The point defect Li_Mg in AgMg2AlSe4 (silver magnesium aluminum selenide) in I-42m (in the growth that favours it most) was studied in r²SCAN+rVV10 with HSE06 band edges (remark: further charges may be stable), where its formation energy in the 0 charge state with the Fermi level at the valence band maximum equals 0.99 eV and its formation energy in the -1 charge state with the Fermi level at the valence band maximum equals 1.66 eV.
the Rh-Pt compound Rh3Pt5 in I-4m2 was studied in r²SCAN, where its d ln μ/d ln V of the magnetic moment μ equals 11.1 and its bulk modulus of elasticity equals 240 GPa.
Within a fit to the RPA's screening (on r²SCAN's bands), Y4Al4O11 in P1 is found to have a screening parameter μ of 1.44 Å⁻¹.
Within r²SCAN, the V-Mo-Cr compound V2Mo6Cr in P-3m1 is found to have a mean V Bader volume of 11.2 Å³, a mean Mo Bader volume of 16.3 Å³ and a mean Cr Bader volume of 11.7 Å³.